Simulation summary

scheelite hafnium germanate
functional: PBE+D3
volume of the conventional unit cell (24 atoms): 251.5 Å³
volume per atom: 10.48 Å³

trigonal Ge₂SbInSe₅ (P3m1)
functional: DFT (LDA)
unit-cell volume: 208.2 Å³
number of formula units Z: 1